orthorhombic Cd4HgS3Se2 (Imm2) | Stillinger-Weber (force field) | volume of the unit cell: 520.0 Å³ | number of atoms in the cell: 20
orthorhombic CrTi2Hf (Immm) | HSE06 | volume of the unit cell: 135.5 Å³ | number of atoms in the cell: 8
HfSe2 (P42/mnm) | PET-OMat-S+D3(BJ) (machine-learned potential) | volume of the unit cell: 153.3 Å³ | number of atoms in the cell: 6 | volume per atom: 25.54 Å³
monoclinic Cd2Pb2SSe3 (Cm) | PBEsol | volume of the unit cell: 390.9 Å³ | number of atoms in the cell: 16
trigonal AgYPbF6 (P-31c) | r2SCAN | volume of the unit cell: 321.3 Å³ | number of atoms in the cell: 18
monoclinic PaSc2Tl3Te6 (C2/m) | r2SCAN+rVV10 | volume of the unit cell: 779.3 Å³ | number of atoms in the cell: 24
AlGaO3 (R32) | PBEsol | volume of the unit cell (hexagonal axes, 30 atoms): 274.8 Å³
monoclinic PtFeGeSi (P2_1) | PBEsol (remark: doubtful) | volume of the unit cell: 108.0 Å³ | number of atoms in the cell: 8
orthorhombic GaMo3 (Cmmm) | PBE | volume of the unit cell (Z = 2): 125.2 Å³
In4PSb3 (Cm) | PBEsol | volume of the unit cell: 514.0 Å³ | number of formula units Z: 2
monoclinic CdZn2HgTe4 (Pm) | PBEsol | volume of the unit cell: 247.3 Å³ | number of formula units Z: 1
HfMoCN (Pmn21) | r2SCAN | volume of the unit cell: 91.76 Å³ | number of atoms in the cell: 8
monoclinic CeNaP2Se6 (P2_1/c) | rVV10 | volume of the unit cell: 1043 Å³ | number of atoms in the cell: 40 | volume per atom: 26.07 Å³
tetragonal dihafnium silicide (Hf2Si) (I4/mcm) | PBE | volume of the unit cell: 224.9 Å³ | number of atoms in the cell: 12
orthorhombic HgMg2S3 (Fdd2) | r2SCAN+rVV10 | volume of the unit cell (96 atoms): 2243 Å³ | volume per atom: 23.36 Å³
monoclinic SnSi2O6 (C2) | SevenNet-0 (machine-learned potential) | volume of the unit cell (18 atoms): 270.0 Å³
monoclinic Bi2AuCd7Pd8 (C2) | MACE-MPA-0 (machine-learned potential) | volume of the unit cell: 677.7 Å³ | number of formula units Z: 2 | volume per atom: 18.82 Å³
monoclinic Rb4As2O7 (C2) | r2SCAN | volume of the unit cell (Z = 2): 495.3 Å³ | volume per atom: 19.05 Å³
tetragonal Nb3MoC2N2 (P4/mmm) | r2SCAN | volume of the unit cell (8 atoms): 86.22 Å³ | volume per atom: 10.78 Å³
tetragonal YSrO2Br (I4mm) | r2SCAN | volume of the unit cell (Z = 2): 211.9 Å³
tetragonal PtBaGe3 (I4mm) | MACE-MPA-0 (machine-learned potential) | volume of the unit cell (10 atoms): 222.3 Å³
rhombohedral AlGa2InS6 (R3) | SevenNet-l3i5 (machine-learned potential) | volume of the unit cell (hexagonal axes): 585.7 Å³ | number of atoms in the cell: 30
skutterudite iridium triantimonide | PBEsol | volume of the unit cell (Z = 8): 798.7 Å³ | volume per atom: 24.96 Å³
Hf3Si4AsTe (Cmcm) | r2SCAN | volume of the unit cell (Z = 4): 652.3 Å³ | volume per atom: 18.12 Å³
Sc2CoNi5B4 (Cmmm) | PBEsol | volume of the unit cell (24 atoms): 243.2 Å³
rhombohedral CeSrKSbO6 (R3) | r2SCAN+rVV10 | volume of the unit cell (hexagonal axes): 432.3 Å³ | number of formula units Z: 3
monoclinic Pt2TiS2Se4 (Cm) | rev-vdW-DF2 | volume of the unit cell (Z = 2): 370.6 Å³
titanium nitride (TiN) | SevenNet-0 (machine-learned potential) | volume of the unit cell: 76.93 Å³ | number of atoms in the cell: 8
hexagonal AuAgI2 (P6_3/mmc) | optB86b-vdW | volume of the unit cell: 280.2 Å³ | number of atoms in the cell: 8
tetragonal Ga2ZnTi (P4/mmm) | AM05 | volume of the unit cell (Z = 1): 58.38 Å³
monoclinic Y2CaSi2S8 (Cc) | r2SCAN | volume of the unit cell (Z = 4): 1165 Å³
β-CuRbC2 | SCAN | volume of the unit cell (Z = 1): 98.20 Å³ | volume per atom: 24.55 Å³